Calculated properties

Within r2SCAN+U, Mn₂AsO₅H (Pnnm, orthorhombic) is found to have an As NQCC (absolute value) of 12.4 MHz and an As NQR frequency ν_NQR (highest line) of 7.00 MHz. Within r2SCAN+rVV10, wurtz-stannite SnCdAg₂S₄ (temp. 300 K) is found to have a third-order force as a percentage of the second-order force for classical thermal displacements of 24, a percentage of the inverse lifetime of heat-carrying phonons due to four-phonon collisions of 34 and a coherence contribution to lattice thermal conductivity in percent of 20. Within r2SCAN+rVV10, tetragonal AgInSe₂ (110) covered by cubic InP (110) (remark: not checked against measurements) is found to have a VBO (InP − AgInSe₂) of -0.10 eV and a CBO (InP − AgInSe₂) of 0.61 eV. I-42d CuAlTe2(110) on I-42d CdSnP2(110) was studied in HSE06 (remark: not checked against measurements), where its VBO (CuAlTe₂ − CdSnP₂) equals 0.37 eV and its CBO (CuAlTe₂ − CdSnP₂) equals 1.28 eV. tetragonal Mo₂N (001) grown on cubic Sc₂O₃ (100) was studied in r2SCAN+rVV10 (remark: this method failed a lab check: work of separation), where its work of separation per unit area equals 1.63 J/m^2. NbTiSb (P4/nmm, tetragonal) was studied in HSE06, where its formation enthalpy equals -0.41 eV/atom. Ta2FeCoPt4 (Cmmm) was studied in EAM (force field), where its min. optical phonon freq. at Γ (imag. as negative) equals 39.26 cm^-1. BiGaCrO5 (C2/c) was studied in r2SCAN+U (remark: has imaginary modes; without LO-TO splitting), where its maximum zone-center phonon frequency (no LO-TO splitting) equals 759 cm^-1. Ti₂Zr₃Mg (P4/mmm, tetragonal) was studied in EAM (force field), where its C44 equals 54.33 GPa, its ν_VRH equals 0.353, its longitudinal sound velocity vl (polycrystalline) equals 5.315 km/s, its transverse wave speed cT in a polycrystalline solid equals 2.536 km/s and its Debye characteristic temperature from elastic data equals 308.5 K. Within SevenNet-l3i5 (machine-learned potential), SnGe3 (R-3m) (+1% uniaxial strain along [11-20]) is found to have a min. optical phonon freq. at Γ (imag. as negative) of 33.67 cm^-1. anhydrite (calcium sulphate) (Cmcm, orthorhombic) (+1.6% uniaxial deformation along [100]) was studied in PBEsol, where its strain energy equals 1.084 meV/atom and its uniaxial stress σ (positive in tension) equals 1.665 GPa. Within r2SCAN, Ru₆ThY₂ (C2/c, monoclinic) is found to have a D(EF) of 0.89 per eV per atom. Within r2SCAN with HSE06 band edges, a tin substitutional on bismuth in Aurivillius-phase W₂Bi₂O₉ (Pbcn, orthorhombic) is found to have an E_ZPL (hole capture, initial charge -1) of 2.21 eV, a Franck-Condon shift dFC for capture of a hole by a center of charge -1 of 1.06 eV, a ⟨ħω⟩ (h⁺ capture, initial q = -1) of 53 meV, a lower bound on the HR factor for hole capture at charge -1 of 20.2, a classical barrier for nonradiative hole capture in charge state -1 of 0.31 eV and an emission peak energy for radiative hole capture in charge state -1 of 1.15 eV. Sr₄GeN₄ (P2₁/c, monoclinic) was studied in r2SCAN, where its shear elastic modulus equals 33.7 GPa, its Young's modulus of elasticity equals 87.3 GPa, its ν equals 0.30, its density equals 4.83 g/cm^3, its K equals 69.6 GPa and its universal anisotropy index A^U equals 1.5. CuInTeS (Cc) was studied in r2SCAN+rVV10 and r2SCAN, where its elastic stiffness constant C11 equals 98.8 GPa, its elastic stiffness constant C12 equals 35.6 GPa, its elastic stiffness constant C13 equals 54.2 GPa, its elastic stiffness constant C22 equals 98.5 GPa, its elastic stiffness constant C23 equals 53.8 GPa and its elastic stiffness constant C33 equals 82.8 GPa. Within r2SCAN, ScEuGe (I4/mmm, tetragonal) is found to have a volume per atom of 25.6 Å³ per atom. C₆H₁₀N₄O (P1̄, triclinic) was studied in r2SCAN+rVV10, where its C 2p electron count per atom (filled states) equals 2.6, its occupied C 2p band centre relative to the VBM equals -5.61 eV, its H 1s electron count per atom (filled states) equals 0.5, its occupied H 1s band centre relative to the VBM equals -6.16 eV, its O 2p electron count per atom (filled states) equals 4.8 and its occupied O 2p band centre relative to the VBM equals -3.57 eV. A (010) slab of IrRu₇O₁₆ (Immm, orthorhombic) was studied in r2SCAN, where its WF equals 5.66 eV. Bi2Ga2Al2O9 (Pbam) (at 300 K) was studied in r2SCAN, where its frequency at 50% cumulative lattice thermal conductivity equals 46 cm^-1 and its frequency at 90% cumulative lattice thermal conductivity equals 196 cm^-1. Within r2SCAN, KCuPO₄ (potassium copper phosphate) (Cmce, orthorhombic) (temp. 600 K) is found to have a lattice thermal conductivity κL of an individual 100 nm crystallite along the a axis of 1.7 W m-1 K-1, a lattice thermal conductivity along the b axis within a single 100 nm grain of 0.89 W m-1 K-1 and a grain-interior phonon thermal conductivity parallel to c at 100 nm grain size of 0.75 W m-1 K-1. Cu₅Pd₄Nb (P1̄, triclinic) was studied in r2SCAN, where its shortest Cu–Cu distance equals 2.59 Å, its minimum niobium–palladium bond distance d_min equals 2.60 Å and its minimum palladium–copper bond distance d_min equals 2.61 Å. trigonal SrSb₂O₆ (112̄0) grown on tetragonal La₂Pd₂O₅ (110) was studied in r2SCAN+rVV10, where its work of separation per unit area equals 1.44 J/m^2, its shortest interatomic distance across the interface equals 2.47 Å and its interface dipole equals 1.73 eV. UCo₂N₂ (Pmmn, orthorhombic) was studied in r2SCAN (remark: the magnetic order is undecided), where its maximum local magnetic moment equals 2.02 μB, its magnetisation μ0M equals 0.55 T, its abs((N_↑ − N_↓)/(N_↑ + N_↓)) at EF equals 79 % and its energy change from FM to the most stable non-FM ordering equals -9 meV per magnetic atom. Within r2SCAN, KAuTe2 (P4/mbm) is found to have a volume per atom of 34.1 Å³ per atom. Within MS2, Rh₂SrB₂N (I4/mmm, tetragonal) is found to have a density of states within about 0.2 eV of the Fermi energy of 0.247 states/eV per atom. Al₄P₂AsSb (I4̄, tetragonal) was studied in r2SCAN, where its lattice parameter along the a axis equals 5.702 Å, its lattice parameter c equals 11.35 Å, its density equals 3.298 g/cm^3 and its mean nearest-neighbour distance equals 2.423 Å. Within r2SCAN+rVV10, NaSbSeS (Cc, monoclinic) is found to have an energy above the lowest-energy combination of other phases of 30 meV/atom. TiNa₂SiS₅ (Cmc2₁, orthorhombic) was studied in r2SCAN, where its volume per atom equals 20.9 Å³ per atom. Ru₂SeS₃ (P2₁, monoclinic) was studied in r2SCAN, where its electron Fröhlich coupling constant equals 0.135, its e⁻ polaron binding energy equals 5.9 meV, its effective mass of the electron polaron equals 0.37 mₑ and its mean longitudinal optical phonon energy equals 44 meV. Within r2SCAN+rVV10, MnYSrSe₄ (P2₁/m, monoclinic) is found to have a compression modulus of 47 GPa. CuScSi (P6₃mc, hexagonal) was studied in HSE06, where its theoretical band-gap energy equals 0.00 eV. Within r2SCAN, ScV3O9 (C2/c) is found to have a ν of the strongest IR band of 825 cm^-1, an integrated molar absorption coefficient of the strongest IR band of 3525 km/mol, a total intensity of the IR-active modes of 20456 km/mol and a max. polar LO freq. of 1045 cm^-1.